First-principles data

AlB2-type scandium diboride (P6/mmm, No. 191) (spin-orbit: if heavy) was studied in r²SCAN, where its resistivity at 300 K of a square wire 8 nm wide in r2SCAN, with any correction for spin-orbit coupling equals 20.0 μΩ cm.
Within r2SCAN shifted to the HSE06 gap, stannite copper manganese tin sulfide (I-42m, No. 121) is found to have a refractive index at 589 nm (across c) of 2.89 and a refractive index at 589 nm (along c) of 3.10.
Within r2SCAN+rVV10, uzonite (tetraarsenic pentasulfide) is found to have a calculated least direct gap of 2.22 eV.
Within r²SCAN, monoclinic Pb₆S₂Te₃Se (C2, No. 5) (remark: doubtful) is found to have a hole mass (harmonic mean over directions) of 0.137 m_e.
P63/mmc LaSeF(10-10) on Fm-3m CdF2(110) was studied in r2SCAN+rVV10 with HSE06 band edges, where its valence offset (film less substrate) equals 4.48 eV and its conduction offset (film less substrate) equals 1.70 eV.
In2Ga3 (R-3m) was studied in r²SCAN, where its field gradient Vzz (In) equals -10.1 ×10²¹ V/m², its field gradient's asymmetry (In) equals 0.00, its quadrupole coupling size (In) equals 189 MHz and its highest NQR line (In) equals 31.5 MHz.
monoclinic Al₂Si₂O₇ (C2/c, No. 15) was studied in r²SCAN, where its formation energy equals -3.15 eV/atom. When Al2Si2O7 (metakaolinite) is measured, the formation enthalpy is -3341 kJ/mol (298 K).
Within PBEsol, orthorhombic MgHgS₂ (Pmc2₁, No. 26) is found to have a bulk modulus of 58 GPa.